We ran DFT (r2SCAN) on monoclinic Al2LaO6Y (P2_1/m) and found that its volumetric mass density is 5.93 g/cm3, its energy relative to the most stable decomposition products is 28 meV per atom and its cohesive energy E_c is 6.83 eV per atom.
When quartz-type boron phosphate (P3_121) is calculated with DFT (r2SCAN), the volumetric mass density is 3.06 g/cm3, the energy relative to the most stable decomposition products is 28 meV per atom and the cohesive energy E_c is 5.91 eV per atom. When it is measured, the density is 3.069 g/cm³ (high-pressure trigonal, quartz form, X-ray density).
When rhombohedral AlO7PaW (R3m) is calculated with DFT (r2SCAN), the volumetric mass density is 4.09 g/cm3 and the cohesive energy E_c is 6.78 eV per atom.
When tetragonal CsRh2Se2 (I4/mmm) is calculated with r²SCAN+rVV10, the volumetric mass density is 6.97 g/cm3, the energy relative to the most stable decomposition products is 90 meV per atom, the cohesive energy E_c is 4.15 eV per atom and the density of states at the Fermi energy is 0.80 per eV per atom.
When CeCl2F6 (I-42m) is calculated with r²SCAN+rVV10, the volumetric mass density is 3.91 g/cm3, the energy relative to the most stable decomposition products is 129 meV per atom and the cohesive energy E_c is 3.71 eV per atom.
We ran DFT (r2SCAN) on tetragonal Al5IrOs2Re2 (P4mm) and found that its volumetric mass density is 13.01 g/cm3, its energy relative to the most stable decomposition products is 20 meV per atom, its cohesive energy E_c is 6.22 eV per atom and its density of states at the Fermi energy is 0.28 per eV per atom.
We ran DFT-PBE on SrTiN2 (P4/nmm) and found that its volumetric mass density is 4.62 g/cm3, its energy relative to the most stable decomposition products is -142 meV per atom and its cohesive energy E_c is 5.72 eV per atom.
We ran DFT (r2SCAN) on tetragonal Ag2BaS2 (I4/mmm) and found that its volumetric mass density is 6.101 g/cm3, its mean NN distance is 2.811 angstrom, its cell length a is 4.074 angstrom, its cell length c is 13.68 angstrom and its mean Ag-site bond distance (CN = 4) is 2.680 angstrom.
We ran DFT (r2SCAN) on monoclinic As4BaCu4Ra (C2/m) and found that its volumetric mass density is 7.11 g/cm3, its energy relative to the most stable decomposition products is 7 meV per atom, its cohesive energy E_c is 3.63 eV per atom and its density of states at the Fermi energy is 0.50 per eV per atom.
When hexagonal GeMnTa (P-62m) is calculated with DFT (r2SCAN), the volumetric mass density is 11.40 g/cm3, the energy relative to the most stable decomposition products is -35 meV per atom, the cohesive energy E_c is 5.36 eV per atom and the density of states at the Fermi energy is 0.40 per eV per atom.
When Sr2AgO2At (R-3m) is calculated with DFT (r2SCAN), the volumetric mass density is 5.68 g/cm3 and the energy relative to the most stable decomposition products is 92 meV per atom.
We ran DFT (r2SCAN) on AgCo2SeCl3 (P2221) and found that its volumetric mass density is 3.80 g/cm3 and its cohesive energy E_c is 3.35 eV per atom.
When tetragonal AgCs2LiPo2 (P-4m2) is calculated with r²SCAN+rVV10, the volumetric mass density is 5.97 g/cm3, the energy relative to the most stable decomposition products is 14 meV per atom and the cohesive energy E_c is 2.74 eV per atom.
When indium vanadate-V is calculated with DFT (r2SCAN), the volumetric mass density is 5.79 g/cm3, the energy relative to the most stable decomposition products is 57 meV per atom and the cohesive energy E_c is 5.30 eV per atom. Measurements on InVO4 (phase not stated) find a density of 4.61 g/cm³ (crystalline phase).
We ran DFT (r2SCAN) on hexagonal Co3Zn (P6_3/mmc) and found that its volumetric mass density is 8.83 g/cm3, its cohesive energy E_c is 3.86 eV per atom and its density of states at the Fermi energy is 0.88 per eV per atom.
We ran r²SCAN+rVV10 on tetragonal BInPbSe4 (I-4) and found that its volumetric mass density is 6.32 g/cm3 and its cohesive energy E_c is 3.73 eV per atom.